Calculated properties

- orthorhombic strontium digermanide, (100)-oriented surface, outermost layer Sr, subsurface Ge: DFT (r2SCAN) surface formation energy 0.54 J/m²
- BaPd2P4 in I4/mmm, (211)-oriented surface, outermost layer PdP, subsurface P: DFT (r2SCAN) surface formation energy 0.55 J/m²